Computed values

## Pt₃Ga intermetallic [R-3m]
PET-OMat-S (machine-learned potential) results
volume of the unit cell (hexagonal axes, Z = 3): 183.5 Å³
volume per atom: 15.29 Å³

## normal spinel MgIn₂S₄
r²SCAN+rVV10 results
volume of the conventional unit cell (Z = 8): 1247 Å³

## ScInSiGeO₇ [P1]
r2SCAN results
unit-cell volume (Z = 1): 134.5 Å³

## palladium boride Pd₂B [I4/mcm]
r2SCAN results
cell volume (12 atoms): 140.8 Å³

## Ba₅Sb₂OSe [P4/mmm]
AM05 results
unit cell volume: 329.4 Å³
number of atoms in the cell: 9
volume per atom: 36.60 Å³

## Sn₂GeSi [R3m]
PET-OMat-S (machine-learned potential) results
unit cell volume (hexagonal axes, 12 atoms): 348.1 Å³

## half-Heusler ZrPdGe [F-43m]
r2SCAN results
unit cell volume: 230.6 Å³
number of atoms in the cell: 12
volume per atom: 19.22 Å³

## In₃Al₄P₂As₅ [Cm]
MACE-MPA-0 (machine-learned potential) results
volume of the conventional unit cell (28 atoms): 698.9 Å³

## GeSi₂C₂Sn [Imm2]
r2SCAN results
unit-cell volume: 177.7 Å³
number of formula units Z: 2

## cubic BaSnO₃
PET-OMat-S (machine-learned potential) results
unit cell volume: 73.51 Å³
number of formula units Z: 1

## Mn₃Fe₃Sn₂ intermetallic [Pm]
PET-OMat-S (machine-learned potential) results
cell volume V: 115.5 Å³
number of formula units Z: 1
volume per atom: 14.43 Å³

## yttrium scandium indium nitride YScInN₃ [I4mm]
SCAN results
unit-cell volume: 155.5 Å³
number of atoms in the cell: 12